DFT results

The vacancy adjacent to a Ga substitutional in diamond-cubic Ge in Fd3̄m, No. 227 was studied in DFT (r2SCAN), where its complex binding energy for Ga_Ge′ + V_Ge× ⇌ (Ga_Ge-V_Ge)′ (isolated defects minus complex) equals 0.34 eV, its complex binding energy for Ga_Ge′ + V_Ge′ ⇌ (Ga_Ge-V_Ge)′′ (isolated defects minus complex) equals 0.19 eV and its complex binding energy for Ga_Ge′ + V_Ge′′ ⇌ (Ga_Ge-V_Ge)′′′ (isolated defects minus complex) equals -0.02 eV. Within DFT (r2SCAN), RuPtNiAl₃ in P4mm, No. 99 is found to have an electrical resistivity at 300 K of 11 uOhm cm. CaNpO2Br in P21/m was studied in DFT (r2SCAN), where its formation energy from the elements equals -3.0 eV per atom. Within DFT (r2SCAN), Sr2ScGaS5 in Cmc21 (at 600 K) is found to have a lattice thermal conductivity of 1.3 W/m-K, a κ_L (isotopically pure) of 1.3 W/m-K, a lattice thermal conductivity at a crystallite size of 100 nm of 1.1 W/m-K, a lattice heat diffusivity of 0.75 mm²/s, a ρc_v of 1.77 MJ/(m³ K) and a heat-capacity-weighted phonon–phonon linewidth in per cent of frequency of 4.2. Within r2SCAN+U, tetragonal perovskite BiCoO₃ is found to have a number of electrons in occupied 6s states per Bi atom of 1.7, a centroid of the occupied Bi 6s PDOS (E_VBM = 0) of -8.33 eV, a number of electrons in occupied 6p states per Bi atom of 1.3, a centroid of the occupied Bi 6p PDOS (E_VBM = 0) of -3.47 eV, a number of electrons in occupied 3d states per Co atom of 6.9 and a centroid of the occupied Co 3d PDOS (E_VBM = 0) of -4.06 eV. Ba₂Cu₂US₅ in C2/m, No. 12 was studied in DFT (r2SCAN), where its magnetization M equals 0.2 μB/atom. C₁₁H₁₄N₂O₃ in P1, No. 1 was studied in r2SCAN+rVV10 shifted to the HSE06 gap, where its n(0) equals 1.78, its high-frequency dielectric constant equals 3.15, its index of refraction n for 589 nm light equals 1.87, its Δn(λ → ∞) equals 0.212, its birefringence at 589 nm equals 0.282 and its Abbe's number equals 9.4. Within r2SCAN+rVV10, CaSO4·2H2O in C2/c is found to have an intralayer electron effective mass of 0.55 m_e, a density of states effective mass for electrons of 0.55 m_e, a conduction band effective density of states N_c at room temperature of 1e+19 cm^-3, an energy difference between the first and second conduction bands of 1.60 eV, a hole effective mass m_p* of 8.0 m_e and an intralayer hole effective mass of 5.6 m_e. Mg₂TaN₃ in C2/c, No. 15 was studied in DFT (r2SCAN), where its wavenumber ν̃ of the most intense IR line equals 311 cm-1, its integrated intensity of the strongest infrared absorption band equals 2706 km/mol, its combined IR intensity of all vibrational modes equals 7817 km/mol and its maximum polar LO phonon wavenumber equals 854 cm-1. Y₄LiZn in P4/mmm, No. 123 was studied in DFT (r2SCAN), where its minimum optical phonon frequency ω_min at the Γ point (imaginary modes negative) equals 70.26 cm-1. Within BEEF-vdW, KHgN₃O₆ in R3, No. 146 is found to have a calculated bandgap of 1.2 eV. Within hybrid DFT (HSE06), Cd₃Zn₂Se₄Te in R3m, No. 160 is found to have a calculated bandgap of 0.7 eV. Within DFT (r2SCAN), LaAgW₂O₈(010) surface in C2/m, No. 12 (outermost layer La, subsurface 2 O and W, from the bulk band edges) is found to have a surface EA of 1.7 eV. Within DFT (r2SCAN), brezinaite (Cr₃S₄) in C2/m, No. 12 is found to have an elastic tensor component C11 of 127 GPa, an elastic tensor component C12 of 30.7 GPa, an elastic tensor component C13 of 43.2 GPa, an elastic tensor component C22 of 171 GPa, an elastic tensor component C23 of 48.7 GPa and an elastic tensor component C33 of 143 GPa. C16H13ClFN3O2S in P-1 was studied in r2SCAN+rVV10, where its energy separation ΔE to the next valence band equals 0.31 eV. CsDyZnSe3 in Cmcm was studied in r2SCAN+rVV10, where its average phonon frequency of the Cs atoms equals 58 cm-1, its average phonon frequency of the Dy atoms equals 102 cm-1, its average phonon frequency of the Zn atoms equals 143 cm-1 and its average phonon frequency of the Se atoms equals 140 cm-1. La₃Ge₅ in P6̄2c, No. 190 was studied in DFT (r2SCAN), where its La 5d partial density of states at the Fermi level per eV per La atom equals 0.35, its La 4f partial density of states at the Fermi level per eV per La atom equals 0.044, its Ge 4s partial density of states at the Fermi level per eV per Ge atom equals 0.018 and its Ge 4p partial density of states at the Fermi level per eV per Ge atom equals 0.12. Within DFT (r2SCAN), GaSiO2N in C2/m is found to have a bulk modulus B of 229 GPa. Within r2SCAN+rVV10, cubic TiN(100) grown on hexagonal WSe₂(0001) (remark: this method failed a lab check: work of separation) is found to have a work of separation (WoS) of 0.702 J m⁻². MgRh₂O₆ in P3̄1m, No. 162 was studied in DFT (r2SCAN), where its formation energy from the elements equals -1.1 eV per atom. ScWFe₄ in F4̄3m, No. 216 was studied in DFT (r2SCAN), where its imaginary dielectric function ε_2 (interband only) at 3 eV equals 19 and its imaginary dielectric function ε_2 (interband only) at 5 eV equals 8.8. Within hybrid DFT (HSE06), C₄H₁₄Cl₂N₂OV in C2/c, No. 15 is found to have a maximum magnitude of the atomic-sphere moment μ(V) of 0.69 μ_B and a maximum magnitude of the atomic-sphere moment μ(O) of 0.10 μ_B. ScZrS in P4/nmm, No. 129 was studied in DFT (r2SCAN), where its L* (CIELAB colour) equals 70, its redness (a*) equals 2, its CIELAB b* (+ yellow, − blue) equals 1 and its CIELAB chroma equals 2. Within DFT (r2SCAN), NdTbO2(CN2) in P3m1 is found to have an energy separation ΔE to the next valence band of 0.00 eV. Within PBEsol+U, KLaTi₂O₆ in Imm2, No. 44 is found to have a calculated direct gap E_g,dir of 2.344 eV. Hf9Mo4Si in P63/mmc was studied in DFT (r2SCAN) (remark: metallic, and in good metals electrons carry most of the heat), where its bulk-to-shear modulus ratio equals 2.30, its speed of sound (longitudinal) equals 4.36 km s⁻¹, its shear wave velocity equals 2.29 km s⁻¹, its Debye velocity equals 2.56 km s⁻¹, its Debye temp. equals 281 K and its minimum phonon thermal conductivity equals 0.68 W/m-K. Within r2SCAN+rVV10, Rb₂TiSb₂Se₆ in C2/m, No. 12 is found to have a density of states effective mass for electrons of 9.5 m_e, a conduction band effective density of states N_c at room temperature of 7.4e+20 cm^-3, an energy difference between the first and second conduction bands of 0.03 eV, a hole effective mass m_p* of 0.24 m_e, a hole density-of-states effective mass of 1.0 m_e and a N_v at room temperature of 2.6e+19 cm^-3. Within DFT (PBEsol), GaAl₃As₂Sb₂ in P4̄m2, No. 115 is found to have a bulk modulus B of 62 GPa. FeCoSi2 in Cm was studied in r2SCAN+SOC, where its orbital magnetic moment of cobalt with spins along the b axis equals 0.010 μ_B. Hf5CoSn3 in P63/mcm was studied in DFT (r2SCAN), where its electric field gradient V_zz at Co equals -2.54 ×10²¹ V/m², its η of the EFG at Co equals 0.00, its magnitude of the Co quadrupole coupling constant equals 25.8 MHz, its position of the highest-frequency peak in the cobalt NQR spectrum equals 5.53 MHz, its electric field gradient V_zz at Sn equals -10.9 ×10²¹ V/m² and its η of the EFG at Sn equals 0.85. Within DFT (r2SCAN), ZrFeP in Pnma, No. 62 is found to have an elastic tensor component C44 of 116 GPa, an elastic tensor component C55 of 94.9 GPa and an elastic tensor component C66 of 143 GPa. Ag at the Mg position in MgCd₂HgSe₄ in I4̄2m, No. 121 (1 of 4 replaced) was studied in hybrid DFT (HSE06), where its calculated largest energy gap near the Fermi level equals 1.191 eV and its calculated energy gap between occupied and unoccupied states equals 0.000 eV.